formula & symmetry & method & result \\
\hline
NbHf$_{2}$VO$_{8}$ & Cmm2 & r2SCAN & volume of the conventional unit cell 282.2 Å³; number of atoms in the cell 24 \\
Mo$_{3}$TiSe$_{8}$ & P-6m2 & rev-vdW-DF2 & volume of the conventional unit cell 249.5 Å³; number of formula units Z 1; volume per atom 20.79 Å³ \\
rock-salt RbBr & Fm-3m & WC & volume of the conventional unit cell 326.1 Å³; number of atoms in the cell 8 \\
Ti2ZrC3 & I4/mmm & MACE-MPA-0 (machine-learned potential) & volume of the conventional unit cell (12 atoms) 136.3 Å³; volume per atom 11.35 Å³ \\
KLi2NbS4 & I-42m & HSEsol & volume of the conventional unit cell 368.2 Å³; number of formula units Z 2 \\
Al$_{2}$SrC$_{2}$ & P-3m1 & PBEsol & volume of the conventional unit cell 69.61 Å³; number of atoms in the cell 5; volume per atom 13.92 Å³ \\
1T-TiTe$_{2}$ & - & rev-vdW-DF2 & volume of the conventional unit cell (3 atoms) 79.42 Å³ \\
AlMnSi & F222 & r2SCAN+rVV10 & volume of the conventional unit cell 293.5 Å³; number of formula units Z 8 \\